First-principles data

Formula, Space group, Theory, Result
Fe4Ni3Pt2, Imm2, DFT-PBEsol, unit-cell volume 215.8 Å³; number of formula units Z 2; volume per atom 11.99 Å³
CsRb3Fe2O4, Amm2, SevenNet-l3i5 (machine-learned potential), unit-cell volume 508.4 Å³; number of formula units Z 2; volume per atom 25.42 Å³
TiRh3, Pm-3m, SCAN, unit-cell volume (Z = 1) 55.61 Å³; volume per atom 13.90 Å³
V2Ru3Ir3, R-3m, MACE-MPA-0 (machine-learned potential), unit-cell volume (hexagonal axes) 337.0 Å³; number of atoms in the cell 24
Mn7(PO4)6, P-1, r2SCAN+U, unit-cell volume (37 atoms) 429.6 Å³
Sn3Ge5, Pm, DFT-r2SCAN, unit-cell volume 220.0 Å³; number of formula units Z 1; volume per atom 27.50 Å³
tantalum hemicarbide (Ta2C), R-3m, DFT-PBEsol, "unit-cell volume (hexagonal axes, 9 atoms) 123.5 Å³"
magnesium cyanamide (MgCN2), I-42d, PET-OMat-S (machine-learned potential), unit-cell volume 457.3 Å³; number of formula units Z 8
V7Co, I4/mmm, DFT-PBEsol, unit-cell volume (16 atoms) 198.9 Å³; volume per atom 12.43 Å³
TiNbCoSi2, I-4m2, SevenNet-0 (machine-learned potential), unit-cell volume 150.7 Å³; number of formula units Z 2
hexagonal lithium iodide, -, DFT-PBEsol, unit-cell volume (Z = 2) 127.2 Å³
GaAl3As2P2, Pm, DFT-r2SCAN, unit-cell volume (8 atoms) 172.7 Å³; volume per atom 21.59 Å³
Ni6CuAgGa4, I4/mmm, DFT-r2SCAN, unit-cell volume (24 atoms) 289.6 Å³
TaMoIrPt, Pmmm, optB88-vdW, unit-cell volume 62.87 Å³; number of formula units Z 1
Pd2AuZn3, P4/mmm, DFT-r2SCAN, unit-cell volume (Z = 1) 87.06 Å³
Rh2Si3Bi, Pm, DFT-r2SCAN, unit-cell volume (Z = 12) 1292 Å³